## spinel magnesium orthogermanate
SevenNet-0+D3(BJ) (machine-learned potential) results
cell volume V: 569.1 Å³
number of formula units Z: 8